According to r2SCAN, A15 Zr3Au has a spin polarization of the current (negative for minority spin) of 0.0 %, a minimum directional plasma frequency of 3.65 eV, a maximum directional plasma frequency ω_p,max of 3.65 eV, a ρλ product of 14.2 10⁻¹⁶ Ω m², a ρ_0λ along the optimal transport axis of 14.2 10⁻¹⁶ Ω m² and a resistivity scaling figure of merit ρ_0 × λ (worst axis) of 14.2 10⁻¹⁶ Ω m². At the r2SCAN level, Ti2Cu2In in P4/mbm shows a volumetric mass density of 7.19 g/cm3, a cohesive energy (E_coh) of 4.10 eV/atom and a total DOS at the Fermi energy of 0.25 per eV per atom. At the PBEsol level, ZrGa3 in I4/mmm shows a phonon-limited in-plane resistivity ρ_ab at 300 K of 12.84 micro-ohm cm, a phonon-limited electrical resistivity ρ_c at 300 K of 13.74 micro-ohm cm, an electron-phonon interaction constant lambda of 0.282 and an electronic mean free path at T = 300 K of 12.31 nm. According to r2SCAN, rock-salt calcium sulphide (at 4 GPa) has an electron effective mass m* of 0.38 mₑ.